Simulation summary

With LDA, we obtain for Au4NiPt5 (P4/mmm) (remark: another spin order may be lower) a magnetic moment per formula unit of 1.23 μB. Calculations on MgCuGaSn3As6 (P21) with r2SCAN+rVV10 yield a net moment per formula unit of 0.00 μB.